Calculated properties

B2 Ca1 Co3 (P6/mmm); PBE; net moment: 0.00 μB/atom
In1 Li1 Po2 (I-42d); r²SCAN+rVV10; net moment: 0.00 μB/atom